C18H22N2O6 (No. 5); r2SCAN+rVV10; nearest neighbours (C–H) 1.08 Å; nearest neighbours (C–O) 1.21 Å; nearest neighbours (C–N) 1.34 Å
Ba4SrTe5 (No. 139); r2SCAN+rVV10; nearest neighbours (Sr–Te) 3.38 Å; nearest neighbours (Ba–Te) 3.43 Å
VCoAs (No. 62); r2SCAN; nearest neighbours (Co–As) 2.30 Å; nearest neighbours (V–As) 2.53 Å
RaMg2H6 (No. 123); r2SCAN; nearest neighbours (Mg–H) 1.80 Å; nearest neighbours (Ra–H) 2.78 Å
Ca2ZnAl7 (P4mm); r2SCAN; nearest neighbours (Zn–Al) 2.46 Å; nearest neighbours (Al–Al) 2.55 Å; nearest neighbours (Ca–Al) 3.24 Å
ilmenite-type LiNbO3 (R-3); r2SCAN; nearest neighbours (Nb–O) 1.88 Å; nearest neighbours (Li–O) 2.14 Å
C11H11NO4 (P21); r2SCAN+rVV10; nearest neighbours (H–N) 1.02 Å; nearest neighbours (H–O) 1.02 Å; nearest neighbours (C–H) 1.08 Å; nearest neighbours (C–O) 1.22 Å; nearest neighbours (C–C) 1.39 Å
KNa2NbBr8 (No. 2); r2SCAN+rVV10; nearest neighbours (Nb–Br) 2.51 Å; nearest neighbours (Na–Br) 2.80 Å; nearest neighbours (K–Br) 3.15 Å
Tl3TmSb2Se6 (No. 12); r2SCAN+rVV10; nearest neighbours (Tm–Se) 2.83 Å; nearest neighbours (Sb–Se) 2.87 Å; nearest neighbours (Tl–Se) 3.24 Å
Ba2Sr8Zn (No. 12); r2SCAN; nearest neighbours (Sr–Zn) 3.08 Å; nearest neighbours (Sr–Sr) 3.98 Å; nearest neighbours (Ba–Sr) 4.13 Å
Mg2NiAl3 (No. 194); r2SCAN; nearest neighbours (Ni–Al) 2.52 Å; nearest neighbours (Mg–Al) 2.95 Å
VNi5Ga4 (No. 123); r2SCAN; nearest neighbours (Ni–Ga) 2.47 Å; nearest neighbours (V–Ni) 2.55 Å
MgMoPd6 (No. 123); r2SCAN; nearest neighbours (Pd–Pd) 2.70 Å; nearest neighbours (Mo–Pd) 2.73 Å; nearest neighbours (Mg–Pd) 2.77 Å
YInGe2 (No. 123); r2SCAN; nearest neighbours (In–Ge) 3.07 Å; nearest neighbours (Y–Ge) 3.07 Å
Ba2GdSbO6 (R-3); r2SCAN; nearest neighbours (Sb–O) 1.99 Å; nearest neighbours (Gd–O) 2.26 Å; nearest neighbours (Ba–O) 2.87 Å
Zr2CrNiIr2Al2 (No. 115); r2SCAN; nearest neighbours (Ir–Al) 2.70 Å; nearest neighbours (Ni–Al) 2.70 Å; nearest neighbours (Zr–Ir) 2.71 Å; nearest neighbours (Zr–Ni) 2.71 Å; nearest neighbours (Zr–Cr) 2.75 Å